{"formula": "monoclinic K3Cr2P3S12", "sg": "No. 14", "xc": "B3LYP", "remark": "it relaxed far from the starting structure", "spin magnetic moment of Cr [μB]": 2.81}